(001)-oriented monoclinic Ba1 F5 Y1 surface [#15], F termination above F and BaYF, from the bulk band edges by r²SCAN → VBM depth below vacuum 8.79 eV
tetragonal Ba4 Hf3 O10 [#139], -3% [001] uniaxial strain, lateral dimensions fixed by r²SCAN → CBM effective mass 0.50 m₀